{"formula": "AgBa5", "sg": "P4/mmm", "xc": "DFT-r2SCAN", "cohesive energy [eV/atom]": 2.25, "density [g/cm³]": 4.01}
{"formula": "Al5P2AsBi2", "sg": "C2", "xc": "AFQMC", "cohesive energy [eV/atom]": 3.697}
{"formula": "SnP7", "sg": "P21/c", "xc": "DFT-r2SCAN", "cohesive energy [eV/atom]": 3.37, "density [g/cm³]": 3.14, "formation energy with spin-orbit coupling [eV/atom]": 0.001}
{"formula": "Zn2NiBa2", "sg": "R-3m", "xc": "DFT-r2SCAN", "cohesive energy [eV/atom]": 2.46, "density [g/cm³]": 5.10}
{"formula": "ordered Na0.5K0.5H", "sg": "R3m", "xc": "AFQMC", "cohesive energy [eV/atom]": 1.873}
{"formula": "BaCsCO3F", "sg": "P-6m2", "xc": "AFQMC", "cohesive energy [eV/atom]": 5.339}
{"formula": "Ca7Sr5", "sg": "Pmm2", "xc": "DFT-r2SCAN", "cohesive energy [eV/atom]": 1.94, "density [g/cm³]": 2.05}
{"formula": "CeBr8", "sg": "C2/c", "xc": "r2SCAN+rVV10", "cohesive energy [eV/atom]": 2.73, "density [g/cm³]": 4.05}
{"formula": "FeMnCrGe", "sg": "Imm2", "xc": "DFT-r2SCAN", "cohesive energy [eV/atom]": 3.80, "density [g/cm³]": 7.37}
{"formula": "CeLiSb2", "sg": "P4/nmm", "xc": "r2SCAN+rVV10", "cohesive energy [eV/atom]": 3.84, "density [g/cm³]": 6.39, "formation energy with spin-orbit coupling [eV/atom]": -0.958}
{"formula": "PdRhBa6", "sg": "C2/m", "xc": "r2SCAN+rVV10", "cohesive energy [eV/atom]": 3.21, "density [g/cm³]": 4.47}
{"formula": "NpLiNaSe3", "sg": "P21/m", "xc": "r2SCAN+rVV10", "cohesive energy [eV/atom]": 4.14, "density [g/cm³]": 5.78, "formation energy with spin-orbit coupling [eV/atom]": -1.506}